palladium tetrafluoride [No. 64] by r²SCAN+rVV10 => volume-specific absorption cross-section σ_abs/V of a small sphere in H₂O (400–700 nm) 7.0 μm²/μm³, volume-specific absorption cross-section σ_abs/V of a small sphere in H₂O (700–1350 nm) 8.4 μm²/μm³
Mg5Pt6Sn [No. 65] by r2SCAN meta-GGA => volume-specific absorption cross-section σ_abs/V of a small sphere in H₂O (400–700 nm) 19 μm²/μm³, volume-specific absorption cross-section σ_abs/V of a small sphere in H₂O (700–1350 nm) 4.8 μm²/μm³
BaAg2TeSe4 [No. 23] by r²SCAN+rVV10 => volume-specific absorption cross-section σ_abs/V of a small sphere in H₂O (400–700 nm) 13 μm²/μm³, volume-specific absorption cross-section σ_abs/V of a small sphere in H₂O (700–1350 nm) 3.6 μm²/μm³
ScNi2In2 [No. 129] by r2SCAN meta-GGA => volume-specific absorption cross-section σ_abs/V of a small sphere in H₂O (400–700 nm) 17 μm²/μm³, volume-specific absorption cross-section σ_abs/V of a small sphere in H₂O (700–1350 nm) 5.7 μm²/μm³
Ti4GeC2S [No. 187] by r2SCAN meta-GGA => volume-specific absorption cross-section σ_abs/V of a small sphere in H₂O (400–700 nm) 16 μm²/μm³, volume-specific absorption cross-section σ_abs/V of a small sphere in H₂O (700–1350 nm) 5.1 μm²/μm³
BaCa2Ag6 [P6/mmm] by r2SCAN meta-GGA => volume-specific absorption cross-section σ_abs/V of a small sphere in H₂O (400–700 nm) 34 μm²/μm³, volume-specific absorption cross-section σ_abs/V of a small sphere in H₂O (700–1350 nm) 7.2 μm²/μm³
W2MnB2 [No. 127] by r2SCAN meta-GGA => volume-specific absorption cross-section σ_abs/V of a small sphere in H₂O (400–700 nm) 13 μm²/μm³, volume-specific absorption cross-section σ_abs/V of a small sphere in H₂O (700–1350 nm) 4.0 μm²/μm³
Nb5Rh4Au [P4/mmm] by r2SCAN meta-GGA => volume-specific absorption cross-section σ_abs/V of a small sphere in H₂O (400–700 nm) 11 μm²/μm³, volume-specific absorption cross-section σ_abs/V of a small sphere in H₂O (700–1350 nm) 4.4 μm²/μm³